## orthorhombic PtSi(011) surface (Pnma), outermost layer Si, subsurface Pt
r2SCAN meta-GGA results
tensile surface stress averaged over directions: 1.7 N/m

## corundum-type Mg₄Ta₂O₉(0001) surface, outermost layer Mg, subsurface 3 O
r2SCAN meta-GGA results
tensile surface stress averaged over directions: -3.1 N/m

## La₃CS₂(111) surface (Fddd), outermost layer LaS, subsurface S
r2SCAN meta-GGA results
tensile surface stress averaged over directions: 0.0 N/m

## ThCr2Si2-type LaCo₂P₂(001) surface (I4/mmm), outermost layer half a layer of La, subsurface P
r2SCAN meta-GGA results
tensile surface stress averaged over directions: 1.2 N/m

## Ti₅C₄N(010) surface (Immm), outermost layer Ti₅C₄N, subsurface Ti₅C₄N
r2SCAN meta-GGA results
tensile surface stress averaged over directions: 3.6 N/m

## α-SnS(011) surface (Pnma), outermost layer S, subsurface Sn
r²SCAN+rVV10 results
tensile surface stress averaged over directions: 0.2 N/m

## Cs₃MnO₃(010) surface (P1̄), outermost layer Cs, subsurface Cs and 2 O
r²SCAN+U results
remark: The ionisation energy lies outside the usual range, so it may be wrong
tensile surface stress averaged over directions: 0.2 N/m

## BaCrF₄(100) surface (I4/mcm), outermost layer 2 F, subsurface BaCr
r²SCAN+U results
tensile surface stress averaged over directions: 0.1 N/m

## Zr₂Pd₂Au(100) surface (Cmcm), outermost layer Pd, subsurface Zr
r2SCAN meta-GGA results
tensile surface stress averaged over directions: 3.6 N/m

## NiAs-type NiTe (P63/mmc), (10-10) surface, ending in Te over 2 Ni
r2SCAN meta-GGA results
tensile surface stress averaged over directions: 2.6 N/m

## DyP₅(101̄) surface (P2₁/m), outermost layer 2 P, subsurface DyP₂
r2SCAN meta-GGA results
remark: 4f levels left out
tensile surface stress averaged over directions: 0.4 N/m

## (H3O)CdCl3 (Pnma), (101) surface, ending in Cl over 2 Cl
r²SCAN+rVV10 results
tensile surface stress averaged over directions: 0.4 N/m